## Ti3Co4Sn (P4/mmm, #123), Mössbauer signal from 119Sn nuclei
r2SCAN results
isomer shift against CaSnO3 or SnO2 (Sn): 1.23 mm/s
quadrupole splitting (Sn): -0.17 mm/s
field gradient Vzz (Sn): 2.09 ×10²¹ V/m²
field gradient's asymmetry (Sn): 0.00

## ThMn2Co3 (P6/mmm, #191), (10-11) face
r2SCAN results
surface energy: 1.88 J/m²

## I4/mcm Zr2Si(101) on P63mc ZnO(10-10)
r2SCAN+rVV10 results
remark: this method failed a lab check: work of separation
work of separation: 2.41 J/m²

## Sc2OCl2 (C2/m, #12)
r2SCAN+rVV10 results
electrons per atom (filled shells, Sc 3d): 1.5
band centre from the valence band top (filled shells, Sc 3d): -3.60 eV
electrons per atom (filled shells, O 2p): 4.9
band centre from the valence band top (filled shells, O 2p): -5.99 eV
electrons per atom (filled shells, Cl 3p): 5.4
band centre from the valence band top (filled shells, Cl 3p): -5.28 eV

## C16H11NO (P-1, #2)
r2SCAN+rVV10 results
distance to the next valence band: 0.16 eV

## FeIn(AsO4)2 (I-4m2), at 600 K
r2SCAN+U results
frequency below which heat is carried in 100 nm grains (50%): 90 cm-1
frequency below which heat is carried in 100 nm grains (90%): 300 cm-1

## Li3CrO4Cl (P4/nmm)
r2SCAN results
mean Bader basin volume (Li): 3.3 Å³
mean Bader basin volume (Cr): 7.0 Å³
mean Bader basin volume (Cl): 27.8 Å³
mean Bader basin volume (O): 15.8 Å³

## Ba5Ru2O9Br2 (P63/mmc), at 300 K
r2SCAN results
cubic forces at classical thermal displacements percent of harmonic: 17
four phonon percent of heat carrying phonons scattering: 13
tunnelling percent of conductivity: 14

## half-Heusler MgNiBi
r2SCAN results
electron phonon coupling lambda: 0.29
three lowest branches share of lambda: 41 %
superconducting temperature: 0.00 K
superconducting temperature anisotropic: 0.00 K
Sommerfeld coefficient with phonon enhancement: 4.3 mJ/(K² mol of formula units)
states of both spins at Fermi level: 0.47 per eV per atom

## PbSnTe2 (R3m, #160), native Pb interstitial (Pb_i), optimal growth conditions for forming the defect
r2SCAN+rVV10 with HSE06 band edges results
remark: further charges may be stable
formation energy with Fermi level at valence band top (charge 0): 1.30 eV

## MgZn2-type CrBe2, temperature: 300 K
r2SCAN results
lattice thermal conductivity (a): 44 W/(m K)
lattice thermal conductivity (b): 44 W/(m K)
lattice thermal conductivity (c): 50 W/(m K)

## AlZr8N7 (P63/mmc, #194)
r2SCAN results
formation energy: -1.76 eV per atom

## Na2MgMnF6 (P21/c, #14)
HSE06 results
calculated least direct gap: 5.31 eV

## Sr2FeSbO6 (P21/c, #14), temperature: 600 K
r2SCAN+U results
frequency below which heat is carried (50%): 89 cm-1
frequency below which heat is carried (90%): 377 cm-1

## SeS2 (selenium disulfide) (R-3m, #166)
PET-OMat-S (machine-learned potential) results
remark: doubtful: it includes the strain energy of another functional's geometry
formation energy: 0.32 eV per atom

## AgV2O6 (P-1, #2), temperature: 600 K
r2SCAN results
frequency below which heat is carried in 100 nm grains (50%): 104 cm-1
frequency below which heat is carried in 100 nm grains (90%): 478 cm-1